Task: estimate the r2SCAN+rVV10 result for triclinic C8H10Cl6Mo2O5S in P-1, no. 2.
Answer: average Mo Bader charge 2.18 e, average H Bader charge 0.08 e, average C Bader charge 0.01 e, average O Bader charge -1.08 e, average S Bader charge 3.22 e and average Cl Bader charge -0.51 e

Task: estimate the r²SCAN result for CaScZrIr2 in I-4m2.
Answer: average Ca Bader charge 1.41 e, average Sc Bader charge 1.48 e, average Zr Bader charge 1.42 e and average Ir Bader charge -2.15 e

Q: What does r²SCAN give for Sr3Si8P14 in P21/c?
A: The average Sr Bader charge is 1.50 e, the average Si Bader charge is 1.80 e and the average P Bader charge is -1.35 e.

Task: estimate the r²SCAN result for tetragonal NbCoRh2 in P4/mmm, no. 123.
Answer: average Nb Bader charge 1.40 e, average Co Bader charge 0.02 e and average Rh Bader charge -0.71 e

Q: What does r²SCAN give for trigonal SrGaNpO6 in P-31c, no. 163?
A: The average Sr Bader charge is 1.71 e, the average Ga Bader charge is 2.02 e, the average Np Bader charge is 2.92 e and the average O Bader charge is -1.11 e.

Q: What does r2SCAN+rVV10 give for rhombohedral Bi2Sb2Te3Se3 in R3m, no. 160?
A: The average Bi Bader charge is 0.98 e, the average Sb Bader charge is 0.74 e, the average Te Bader charge is -0.37 e and the average Se Bader charge is -0.78 e.

Q: What does r²SCAN give for monoclinic AgBi2PuO8 in C2/m, no. 12?
A: The average Ag Bader charge is 1.20 e, the average Bi Bader charge is 2.07 e, the average Pu Bader charge is 2.76 e and the average O Bader charge is -1.01 e.

Q: What does r2SCAN+rVV10 give for orthorhombic Fr5AuH4 in Immm, no. 71?
A: The average Fr Bader charge is 0.76 e, the average Au Bader charge is -0.80 e and the average H Bader charge is -0.76 e.